Computed values

According to HSE06 with independent particles, WSc2O6 in P42/mnm (wavelength: 589) has an α at 589 nm based on the HSE06 electronic structure of 0 per μm, an independent-particle optical dielectric constant from the HSE06 band structure of 4.52 and an Abbe number from the HSE06 band structure of 23.9.